Computed values

Task: estimate the BLYP result for Ca2CoCuN2 [Pmmm].
Answer: net magnetic moment 0.00 μB/formula unit

Q: What does r2SCAN give for strontiohurlbutite (SrBe<sub>2</sub>(PO<sub>4</sub>)<sub>2</sub>)?
A: The net magnetic moment is 0.00 μB/formula unit.

Q: What does PBEsol give for rhombohedral Cs1 Ni1 S2 [No. 166] (remark: another spin order may be lower)?
A: The net magnetic moment is 0.98 μB/formula unit.

Q: What does r2SCAN+U give for CaLaMgWO6 [Pc]?
A: The net magnetic moment is 1.0 μB/formula unit.

Task: estimate the r2SCAN result for orthorhombic B1 Li1 O2 [No. 21].
Answer: net magnetic moment 0.00 μB/formula unit

Q: What does r2SCAN give for Ti2Mn2RhIrAl2 [P-4m2]?
A: The net magnetic moment is 0.00 μB/formula unit.

Q: What does r2SCAN+rVV10 give for monoclinic Cl6 Pb1 Ru1 [No. 12]?
A: The net magnetic moment is 0.00 μB/formula unit.

Q: What does r2SCAN give for monoclinic Au5 Ru3 [No. 12]?
A: The net magnetic moment is 0.00 μB/formula unit.

Q: What does PBE give for cubic Mn1 Pd1 [No. 221] (remark: in its own antiferromagnetic order)?
A: The net magnetic moment is 0.00 μB/formula unit.

Q: What does r2SCAN give for monoclinic In1 Sc2 Zr7 [No. 11]?
A: The net magnetic moment is 1.26 μB/formula unit.

Q: What does r2SCANh give for triclinic Ag16 Hf1 O32 Si7 Zn8 [No. 1]?
A: The net magnetic moment is 0.00 μB/formula unit.

Q: What does r2SCAN+U give for cubic La1 O12 W4 [No. 229]?
A: The net magnetic moment is 0.63 μB/formula unit.

Q: What does r2SCAN give for orthorhombic Ca2 La3 Mg3 [No. 71]?
A: The net magnetic moment is 0.67 μB/formula unit.

Task: estimate the r2SCAN result for BiTiNbO6 [Pna21].
Answer: net magnetic moment 0.00 μB/formula unit

Q: What does r2SCAN give for monoclinic Na6 O10 Ru3 [No. 5] (remark: the magnetic order is undecided)?
A: The net magnetic moment is 0.00 μB/formula unit.

Q: What does r2SCAN give for 211 MAX phase V<sub>2</sub>AlC?
A: The net magnetic moment is 0.00 μB/formula unit.

Task: estimate the PBEsol result for tetragonal Be1 P1 Zr1 [No. 129].
Answer: net magnetic moment 0.00 μB/formula unit

Task: estimate the HSE06 result for rhombohedral Au2 K3 Na3 S4 [No. 155].
Answer: net magnetic moment 0.00 μB/formula unit

Task: estimate the r2SCAN result for triclinic Cu1 Ge1 O3 [No. 2].
Answer: net magnetic moment 0.00 μB/formula unit

Task: estimate the r2SCAN result for monoclinic K2 S4 Sc1 U1 [No. 10].
Answer: net magnetic moment 3.00 μB/formula unit

Q: What does r2SCAN+U give for monoclinic F6 Fe2 Na1 [No. 3]?
A: The net magnetic moment is 0.00 μB/formula unit.

Task: estimate the r2SCAN+U result for monoclinic Co1 Li2 O4 Tc1 [No. 5].
Answer: net magnetic moment 3.00 μB/formula unit

Task: estimate the PBE result for rhombohedral Cs1 Li1 S4 Zr2 [No. 166].
Answer: net magnetic moment 0.00 μB/formula unit

Task: estimate the r2SCAN result for BaMnO3 [R3m] (remark: another spin order may be lower).
Answer: net magnetic moment 1.0 μB/formula unit

Task: estimate the PBE result for orthorhombic Cs1 Cu1 Hf1 S3 [No. 63].
Answer: net magnetic moment 0.00 μB/formula unit

Q: What does r2SCAN+rVV10 give for YAB (YAl3(BO3)4) [R32]?
A: The net magnetic moment is 0.00 μB/formula unit.

Q: What does LDA give for monoclinic As1 Cr2 P1 S8 [No. 8] (remark: another spin order may be lower)?
A: The net magnetic moment is 5.88 μB/formula unit.

Q: What does r2SCAN give for tetragonal At4 In1 K1 [No. 121]?
A: The net magnetic moment is 0.00 μB/formula unit.

Task: estimate the r2SCAN+rVV10 result for orthorhombic H1 Na5 O3 [No. 36].
Answer: net magnetic moment 0.00 μB/formula unit

Task: estimate the r2SCAN result for PbNb2O6 [C2/c].
Answer: net magnetic moment 0.00 μB/formula unit

Task: estimate the r2SCAN+rVV10 result for orthorhombic Ni1 S5 Ti1 Y1 [No. 55].
Answer: net magnetic moment 0.00 μB/formula unit

Q: What does r2SCAN+U+rVV10 give for rhombohedral Cl5 Mn4 N1 [No. 146]?
A: The net magnetic moment is 0.00 μB/formula unit.